DFT results

| Compound | Symmetry | Method | Magnetic moment per atom [Bohr magnetons per atom] |
|---|---|---|---|
| FeI2F | P4_2/mmc | r²SCAN+rVV10 | 0.00 |
| magnesium tetrafluoroborate | P-3m1 | r²SCAN+rVV10 | 0.00 |